First-principles data

Compound, Symmetry, Theory, Remark, Magnetic moment [μB/formula unit]
Zr3Tl2C2, R-3m, DFT (r2SCAN), -, 0.00
BiTaOF6, Pnma, DFT (r2SCAN), -, 0.00
La2CaN, "P-3m1, No. 164", r²SCAN+rVV10, -, 0.90
V3NbO8, "Pm, No. 6", DFT (r2SCAN), another spin order may be lower, 4.00
RbFeBr3, Amm2, DFT-PBE, -, 0.00
ZnPtGe, "F-43m, No. 216", DFT-PBE, -, 0.00
HfCrCuSe4, "P2/m, No. 10", hybrid DFT (HSE06), another spin order may be lower, 3.00
spinel Al2ZnSe4, -, r²SCAN+rVV10, -, 0.00
Al3Ni2Ge, "Pn-3m, No. 224", DFT (r2SCAN), -, 0.00
Hg2Ag2SiSeS4, "C2, No. 5", DFT (r2SCAN), -, 0.00
NbFeBiSrO6, "R3, No. 146", PBE0-1/3, another spin order may be lower, 4.0
InNaF4, "P2/c, No. 13", DFT (r2SCAN), -, 0.00